Simulation summary

Within HSE06 with spin–orbit coupling, hole transport in MoN₂ (molybdenum dinitride) (space group P-6m2, no. 187) is found to have a max. power factor/τ (Seebeck magnitude ≥ 100 μV/K, T = 300 K) of 2.7 ×10¹⁰ W/(m K² s), a max. power factor/τ (Seebeck magnitude ≥ 100 μV/K, T = 600 K) of 12 ×10¹⁰ W/(m K² s) and a max. power factor/τ (Seebeck magnitude ≥ 100 μV/K, T = 900 K) of 24 ×10¹⁰ W/(m K² s).
Within r2SCAN+rVV10, KPb₂LaSe₄ (potassium lead lanthanum selenide) (space group P2/m, no. 10) is found to have an electron mass parallel to the b-axis of 0.23 m₀, an electron effective mass m_e* at 9° from the (001) normal of 0.44 m₀ and a conduction-band effective mass at 9° from the a axis of 1.5 m₀.
A single S ↔ Zn site swap in 2H-zinc sulfide (charge: 0) was studied in r2SCAN (remark: ends as another defect, in which an exchanged atom lies far from the site that it was given), where its total energy change on exchanging the positions of two nearby atoms equals 7.28 eV.
Within r2SCAN and r2SCAN+rVV10, MgHgSe2 (space group Pmn21) is found to have a n_a of 2.674, a n (E ∥ b) of 2.558 and an index of refraction for c-polarized light of 2.545.
Within r2SCAN, without spin-orbit coupling, over all directions, Sn6SiO8 (space group P63mc) is found to have an electron band mass of 0.48 m₀.
Within PBEsol, As₂Ba₉BiO₃ (space group P-3m1, no. 164) (remark: doubtful: the cell and its end members may not have kept one structure) is found to have an excess enthalpy over a mechanical mixture of Pm-3m Ba₃BiO and Pm-3m Ba₃AsO of 3.713 meV atom⁻¹.
Within r2SCAN with HSE06 band edges, Ru replacing Ga (Ru_Ga) in GaAs (gallium arsenide) is found to have a charge-state transition level (+1/0) referenced to the VBM of 0.56 eV and a charge-state transition level (+1/0) under the CBM of 0.79 eV.
Within r2SCAN, intermetallic ScMgGa₃ (space group Cmcm, no. 63) is found to have a ρ × λ (worst axis) of 69.6 ×10⁻¹⁶ Ω m².
Within PBEsol, intermetallic YCu₃Ga₂ (space group Cmmm, no. 65) is found to have an electronic density of states near the Fermi level (within about 0.2 eV) of 0.356 states/eV per atom, an isotropic shear modulus μ (Hill approximation) of 60.64 GPa, a polycrystalline Young's modulus (Hill) of 155.3 GPa, an orientationally averaged unscreened plasma frequency of 5.700 eV, a ρ × λ (directional average) of 11.45 10⁻¹⁶ Ω m² and a Voigt-Reuss-Hill Poisson ratio ν_VRH of 0.281.
RbY2AgS4 (space group P-6m2) was studied in WC, where its harmonic mean of the directional hole effective masses equals 1.482 m₀.
Within r2SCAN, Ag₂CoCuN₂Sr₄ (space group I4/mmm, no. 139) (remark: doubtful: two programs disagree under PBEsol) is found to have a unit-cell parameter c of 7.350 Å.
Mn2SnS6 (space group C2/m) was studied in r2SCAN+rVV10, where its mean Mn Bader volume equals 9.1 Å3, its mean Sn Bader volume equals 13.9 Å3 and its mean S Bader volume equals 24.5 Å3.